r2SCAN+rVV10 run on Na2CeInSe4 (P2/m) finished: energy above hull = 40 meV/atom, cohesive energy = 3.95 eV/atom, states at Fermi level = 0.32 per eV per atom, unenhanced Sommerfeld coefficient = 6.08 mJ/(mol K²), density = 5.01 g/cm³